r2SCAN meta-GGA run on YPt6Cu [P4/mmm] finished: compression modulus = 209 GPa
DFT (PBEsol) run on orthorhombic Ag1 Al4 Ni1 Pt1 Ru1 [Pmmm] finished: compression modulus = 175 GPa
r2SCAN meta-GGA run on monoclinic Co1 Rh1 Y4 [C2/c] finished: compression modulus = 57 GPa
r2SCAN meta-GGA run on Zr6AuZn5 [Immm] finished: compression modulus = 118 GPa
r2SCAN meta-GGA run on Pt7Zn3 [C2/m] finished: compression modulus = 225 GPa
r2SCAN+rVV10 run on rhombohedral Bi2 S4 Sn1 [R-3m] finished: compression modulus = 39 GPa
r2SCAN+rVV10 run on rhombohedral Br4 Ca3 Mg1 Te2 [R3m] finished: compression modulus = 22 GPa
r2SCAN meta-GGA run on Cu3Au-type NaPb3 finished: compression modulus = 37 GPa